[DFT-r2SCAN] Al9Ir2Y3 in Immm, #71: width of the hyperbolic region = 0.00 eV, interband ε2 averaged over 800–2500 nm = 32
[DFT-r2SCAN] CaZn5 in P6/mmm: width of the hyperbolic region = 0.00 eV, interband ε2 averaged over 800–2500 nm = 29
[DFT-r2SCAN] AlHf3Zn2 in P4/mmm, #123: width of the hyperbolic region = 0.00 eV, interband ε2 averaged over 800–2500 nm = 36
[r2SCAN+rVV10] CuIn2MgTe4 in I-42m, #121: width of the hyperbolic region = 0.00 eV, interband ε2 averaged over 800–2500 nm = 0.91